1. orthorhombic Li4Tl(CN2)2(NH2) (Cmm2): HSE06 with spin-orbit coupling linear-in-k spin-splitting parameter of the conduction band edge from HSE06 0.14 eV Å, overall proportion of CBM spin polarization along one axis from HSE06 65 %, offset of the smallest direct gap above the band gap from the HSE06 hybrid functional with spin-orbit interaction 0.03 eV, HSE06-calculated overall uniaxial share of spin polarisation at the valence band edge 77 %, valley splitting Δ_v of the valence band edge at the HSE06 level 0.000 meV, Rashba contribution to the spin texture at the conduction band edge (HSE06) 98 %